[HSE06] diamond-cubic Ge (Fd-3m), P on Ge's site next to S on Ge's site: binding energy (positive if they attract) (Fermi level at the valence band's top) = 0.28 eV, binding energy (positive if they attract) (Fermi level at mid-gap) = 0.94 eV, binding energy (positive if they attract) (Fermi level at the conduction band's bottom) = 1.02 eV, binding energy (positive if they attract) (between neutral defects) = 1.02 eV
[HSE06] beta-Ga2O3, N(O)-V(O) pair: binding energy (positive if they attract) (Fermi level at the host's own trapped hole's level) = -2.92 eV, binding energy (positive if they attract) (Fermi level at mid-gap) = 0.78 eV, binding energy (positive if they attract) (Fermi level at the conduction band's bottom) = 0.28 eV, binding energy (positive if they attract) (between neutral defects) = 0.67 eV
[PBE0] bixbyite In2O3 (Ia-3, no. 206), Ge(In)-Si(In) pair: binding energy (positive if they attract) (Ge_In(+1) + Si_In(+1) → Ge_In–Si_In(+2)) = 0.00 eV
[HSE06] 3C-SiC, Al(Si)-Al(Si) pair: binding energy (positive if they attract) (Al_Si(-1) + Al_Si(-1) → Al_Si–Al_Si(-2)) = -0.47 eV
[HSE06] HfSiO4 (I41/amd, no. 141), N(O)-Ti(Hf) pair (remark: N_O–Ti_Hf(+5) may not be converged; the host may rearrange around N_O–Ti_Hf(+5); N_O(+5) may not be converged; the host may rearrange around N_O(+5)): binding energy (positive if they attract) (N_O(+5) + Ti_Hf(0) → N_O–Ti_Hf(+5)) = 0.31 eV
[HSE06] 2H-MoS2 (P63/mmc, no. 194), O(S)-W(Mo) pair: binding energy (positive if they attract) (Fermi level at the valence band's top) = 0.07 eV, binding energy (positive if they attract) (Fermi level at mid-gap) = 0.07 eV, binding energy (positive if they attract) (Fermi level at the conduction band's bottom) = 0.07 eV, binding energy (positive if they attract) (between neutral defects) = 0.07 eV
[HSE06] 2H-WSe2 (P63/mmc), vacancy of W next to a vacancy of W (remark: v_W–v_W(-3) may not be converged): binding energy (positive if they attract) (v_W(-2) + v_W(-1) → v_W–v_W(-3)) = 1.68 eV
[HSE06] monoclinic ZrO2 (P21/c, no. 14), La(Zr)-Ti(Zr) pair: binding energy (positive if they attract) (La_Zr(0) + Ti_Zr(0) → La_Zr–Ti_Zr(0)) = 0.64 eV, binding energy (positive if they attract) (La_Zr(-1) + Ti_Zr(0) → La_Zr–Ti_Zr(-1)) = 0.39 eV, binding energy (positive if they attract) (La_Zr(-1) + Ti_Zr(-1) → La_Zr–Ti_Zr(-2)) = 0.01 eV
[HSE06] zinc-blende SiGe (F-43m), vacancy of Ge next to interstitial F, an ordered alloy (remark: v_Ge–F_i(0) can rearrange into a lower defect; v_Ge–F_i can rearrange into a lower defect; v_Ge(0) can rearrange into a lower defect; F_i can rearrange into a lower defect): binding energy (positive if they attract) (between neutral defects) = 2.88 eV
[r²SCAN] rhombohedral perovskite LaAlO3, Si(Al)-Si(Al) pair: binding energy (positive if they attract) (Si_Al(+1) + Si_Al(+1) → Si_Al–Si_Al(+2)) = -0.22 eV
[r²SCAN] Si, Zn(Si)-Zn(Si) pair: binding energy (positive if they attract) (Zn_Si(0) + Zn_Si(0) → Zn_Si–Zn_Si(0)) = 1.42 eV, binding energy (positive if they attract) (Zn_Si(-1) + Zn_Si(0) → Zn_Si–Zn_Si(-1)) = 1.40 eV, binding energy (positive if they attract) (Zn_Si(-1) + Zn_Si(-1) → Zn_Si–Zn_Si(-2)) = 1.11 eV
[HSE06] wurtzite AlN (P63mc), B on Al's site next to a vacancy of N (remark: B_Al–v_N can rearrange into a lower defect): binding energy (positive if they attract) (B_Al(0) + v_N(+3) → B_Al–v_N(+3)) = 2.11 eV, binding energy (positive if they attract) (B_Al(0) + v_N(+2) → B_Al–v_N(+2)) = 1.58 eV, binding energy (positive if they attract) (B_Al(0) + v_N(+1) → B_Al–v_N(+1)) = 1.09 eV, binding energy (positive if they attract) (B_Al(0) + v_N(0) → B_Al–v_N(0)) = 0.70 eV, binding energy (positive if they attract) (B_Al(0) + v_N(-1) → B_Al–v_N(-1)) = 0.73 eV
[HSE06] baddeleyite-type HfO2, In(Hf)-Mg(Hf) pair (remark: the host may rearrange around In_Hf–Mg_Hf(+2); the host may rearrange around In_Hf(+1); the host may rearrange around Mg_Hf(+1)): binding energy (positive if they attract) (In_Hf(+1) + Mg_Hf(+1) → In_Hf–Mg_Hf(+2)) = 0.69 eV
[HSE06] h-BN (P63/mmc, no. 194), Al(B)-C(B) pair: binding energy (positive if they attract) (Fermi level at the valence band's top) = 0.43 eV, binding energy (positive if they attract) (Fermi level at mid-gap) = 0.43 eV, binding energy (positive if they attract) (between neutral defects) = 0.17 eV
[PBE0] cubic Y2O3 (Ia-3, no. 206), Hf(Y)-V(O) pair: binding energy (positive if they attract) (Hf_Y(+1) + v_O(+2) → Hf_Y–v_O(+3)) = -0.45 eV, binding energy (positive if they attract) (Hf_Y(+1) + v_O(+1) → Hf_Y–v_O(+2)) = -0.29 eV, binding energy (positive if they attract) (Hf_Y(+1) + v_O(0) → Hf_Y–v_O(+1)) = 0.10 eV, binding energy (positive if they attract) (Hf_Y(0) + v_O(0) → Hf_Y–v_O(0)) = 0.23 eV, binding energy (positive if they attract) (Hf_Y(0) + v_O(-1) → Hf_Y–v_O(-1)) = 0.28 eV, binding energy (positive if they attract) (Hf_Y(-1) + v_O(-1) → Hf_Y–v_O(-2)) = 0.19 eV
[HSE06] α-quartz SiO2, Zr(Si)-V(Si) pair (remark: a lower state of Zr_Si–v_Si(+1) may be missing; Zr_Si–v_Si can rearrange into a lower defect): binding energy (positive if they attract) (Zr_Si(0) + v_Si(0) + h⁺ → Zr_Si–v_Si(+1)) = 3.56 eV
[HSE06] HfZrO4 (Pc, no. 7), La(Hf)-Sc(Hf) pair, alloy in an ordered configuration: binding energy (positive if they attract) (La_Hf(-1) + Sc_Hf(-1) → La_Hf–Sc_Hf(-2)) = -0.09 eV
[r²SCAN] Cu2O (Pn-3m, no. 224), Mg(Cu)-N(O) pair (remark: Mg_Cu–N_O(0) has rearranged away from the named sites): binding energy (positive if they attract) (Mg_Cu(+1) + N_O(-1) → Mg_Cu–N_O(0)) = 1.02 eV
[HSE06] AlAs, Be(Al)-V(As) pair: binding energy (positive if they attract) (Be_Al(-1) + v_As(+3) → Be_Al–v_As(+2)) = 1.56 eV, binding energy (positive if they attract) (Be_Al(-1) + v_As(+1) → Be_Al–v_As(0)) = 0.90 eV, binding energy (positive if they attract) (Be_Al(-1) + v_As(0) → Be_Al–v_As(-1)) = 0.54 eV
[HSE06] ZnTe, P(Te)-V(Te) pair (remark: P_Te–v_Te can rearrange into a lower defect; v_Te can rearrange into a lower defect): binding energy (positive if they attract) (P_Te(-1) + v_Te(+2) → P_Te–v_Te(+1)) = 0.69 eV
[r²SCAN] corundum (Al2O3), Hf(Al)-N(O) pair: binding energy (positive if they attract) (Hf_Al(+1) + N_O(+1) → Hf_Al–N_O(+2)) = -0.30 eV, binding energy (positive if they attract) (Hf_Al(+1) + N_O(0) → Hf_Al–N_O(+1)) = 0.14 eV, binding energy (positive if they attract) (Hf_Al(+1) + N_O(-1) → Hf_Al–N_O(0)) = 0.95 eV, binding energy (positive if they attract) (Hf_Al(0) + N_O(-1) → Hf_Al–N_O(-1)) = 0.19 eV, binding energy (positive if they attract) (Hf_Al(-1) + N_O(-1) → Hf_Al–N_O(-2)) = -0.11 eV
[HSE06] InP, Cd(In)-Cd(In) pair: binding energy (positive if they attract) (Cd_In(-1) + Cd_In(-1) + h⁺ → Cd_In–Cd_In(-1)) = 0.05 eV, binding energy (positive if they attract) (Cd_In(-1) + Cd_In(-1) → Cd_In–Cd_In(-2)) = -0.30 eV
[HSE06] MgO, B(Mg)-V(O) pair (remark: B_Mg–v_O can rearrange into a lower defect): binding energy (positive if they attract) (Fermi level at the valence band's top) = 0.48 eV, binding energy (positive if they attract) (Fermi level at mid-gap) = 0.30 eV, binding energy (positive if they attract) (between neutral defects) = 0.59 eV
[HSE06] InGaZnO4 (P2/m, no. 10), V(In)-H(i) pair, alloy in an ordered configuration (remark: the host may rearrange around v_In–H_i(0); the host may rearrange around v_In(0)): binding energy (positive if they attract) (between neutral defects) = 3.19 eV